Computed values

Formula  Symmetry  Theory  Remark  Formation energy [eV per atom]
BiCl5Sn  #29  r2SCAN+rVV10  -  -1.22
Mg4NiPt3  #139  DFT-r2SCAN  -  -0.70
InAlTe3  P21/c  DFT-PBEsol  -  -0.30
As4Au31GeNiP28Tl15  #6  DFT-r2SCAN  -  -0.17
ordered Mg0.5Zn0.5Al  #119  DFT-r2SCAN  -  0.02
AsAuO4  #82  DFT-r2SCAN  -  -0.76
Ba3Cu2O5  #71  BEEF-vdW  doubtful: it includes the strain energy of another functional's geometry  -1.91
In4IrLa2Pt  #38  DFT-r2SCAN  -  -0.79
Nb2S4Se2W  #8  DFT-r2SCAN  doubtful: it includes the strain energy of another functional's geometry  -0.94
ordered LiTa0.5Nb0.5O3  #1  MACE-MPA-0 (machine-learned potential)  -  -2.72
P2Pd  #205  DFT-PBEsol  -  -0.49
Al3P2As  Cm  optPBE-vdW  doubtful: it includes the strain energy of another functional's geometry  -0.66
AlRe2  #139  MS2  -  -0.25
BeCa3N2O  #123  DFT-r2SCAN  -  -1.73
Ag3AsSn6  #143  DFT-r2SCAN  -  0.05
BaHLi2P  #63  DFT-r2SCAN  -  -0.88
CsP2Zn2  #139  DFT-r2SCAN  -  -0.40
Sc3NiGa2Al3  P-62m  DFT-PBEsol  -  -0.71
CdMoO6Po  #113  r2SCAN+rVV10  -  -1.68
CoRh  #166  DFT-PBEsol  -  0.09
Hf2NP  #194  DFT-r2SCAN  -  -1.57
Ag2BaSnTe4  #23  r2SCAN+rVV10  -  -0.63
Zn2PAt  I-42d  r2SCAN+rVV10  -  -0.34
Ag2Co7Ru3  #156  DFT-PBEsol  -  0.23